First-principles data

Compound  Symmetry  Case  Functional  Remark  Result
Ag2SiTe3  No. 9  -  r2SCAN+rVV10  -  lattice vibrational free energy at 50 K 22 meV atom⁻¹; lattice vibrational free energy at 100 K 13 meV atom⁻¹; lattice vibrational free energy at 200 K -17 meV atom⁻¹; lattice vibrational free energy at 298 K -58 meV atom⁻¹; lattice vibrational free energy at 600 K -228 meV atom⁻¹; lattice vibrational free energy at 1000 K -514 meV atom⁻¹
PdB2O4  I-42d  electrons  HSE06 + spin-orbit coupling  -  maximum power factor divided by relaxation time at 300 K 5.7 ×10¹⁰ W/(m K² s); maximum power factor divided by relaxation time at 600 K 13 ×10¹⁰ W/(m K² s); maximum power factor divided by relaxation time at 900 K 16 ×10¹⁰ W/(m K² s)
SrCu2Ga3  No. 191  -  PBEsol  -  lowest zone-center optical phonon frequency (negative if imaginary) 86.91 cm⁻¹; phonon-limited in-plane resistivity ρ_ab at 300 K 12.75 μΩ·cm; phonon-limited resistivity along the c axis at 300 K 9.701 μΩ·cm; λ_e-ph 0.365; electron mean free path λ (300 K) 11.69 nm
Co3Ni2Pd2  C2/m  -  r2SCAN  -  Fermi-level DOS projected onto Co 3d orbitals (per eV per Co atom) 0.75; Fermi-level DOS projected onto Ni 3d orbitals (per eV per Ni atom) 0.87; Fermi-level DOS projected onto Pd 4d orbitals (per eV per Pd atom) 0.44
Ba2HfTiN4  No. 99  -  r2SCAN  -  high-frequency dielectric constant 7.03; ionic permittivity 22.4; index of refraction (n) 2.65; optical anisotropy Δn 0.123; normal-incidence reflectance below the band gap 0.205; electronic dipole polarizability 21.6 Å³ per formula unit
Co(SO4)2  P1  -  r2SCAN+U shifted to the HSE06 gap  -  theoretical E_onset − E_g 0.00 eV; E_onset (direct absorption, α = 10/μm) 1.56 eV; direct absorption coefficient at 589 nm 9.4 per μm; ideal solar conversion efficiency of a 0.5 micron thick PV cell without phonon-assisted absorption 32.7 %
marcasite-type ruthenium diphosphide  No. 58  N atom occupying a P lattice site (N_{P}), in the growth that favours it most  r2SCAN with HSE06 band edges  further charges may be stable  defect formation energy at the valence band maximum (q = 0) 2.66 eV; defect formation energy at the valence band maximum (q = -1) 4.24 eV; defect formation energy at the valence band maximum (q = -2) 5.59 eV
RaBe(PO4)F  No. 9  -  r2SCAN  -  principal component of the electric field gradient at the radium site 12.1 ×10²¹ V/m²; Ra quadrupolar asymmetry parameter η_Q 0.82; principal component of the electric field gradient at the beryllium site 0.071 ×10²¹ V/m²; Be quadrupolar asymmetry parameter η_Q 0.38; magnitude of C_Q(Be) 0.091 MHz; highest Be NQR frequency 0.047 MHz
Cs3LaSb2O6  No. 164  -  r2SCAN  -  formation enthalpy -2.13 eV per atom
germanium oxide  No. 9  -  r2SCAN  -  powder d_eff 1.31 pm/V; d_max for E(2ω) ∥ E(ω) 1.96 pm/V; Miller's ratio 0.313 pm/V
Na3Pm2HoSe6  No. 12  -  r2SCAN+rVV10  -  average volume per atom 25.9 Å3/atom
orthorhombic PbBr2(001) with a cubic ScAl3(100) overlayer  -  -  r2SCAN+rVV10  this method failed a lab check: work of separation  work of separation 0.77 J/m²
In2(TeO3)3  Pnma  -  r2SCAN  -  effective mass of electrons 2.70 mₑ
TlIn11Th2(BO3)14  R-3  -  r2SCAN  -  density 5.75 g/cm³; E_coh per atom 5.94 eV per atom
Y3Pd8Cu  No. 8  neutral Pd-site vacancy (V_{Pd}) (site 2 of 4), 36-atom cell  r2SCAN  -  DOS within ~0.4 eV of E_F 0.447 states/eV per atom
Zr6CrIn2  No. 189  -  r2SCAN  -  magnitude of C_Q(In) 323 MHz; highest In NQR frequency 53.8 MHz